{"formula": "orthorhombic Sr2SiO4", "sg": "Pnma", "xc": "r²SCAN", "hydrogenic donor binding energy [meV]": 192.3, "donor Bohr radius [Å]": 5.1, "static relative permittivity ε_r screening a point charge": 8.0}